Calculated properties

Heusler Co2FeGe; revTPSS; conventional cell volume: 181.3 Å³; number of formula units Z: 4; volume per atom: 11.33 Å³
cubic ReO3 in Pm-3m; DFT-PBEsol; conventional cell volume (Z = 1): 53.49 Å³; volume per atom: 13.37 Å³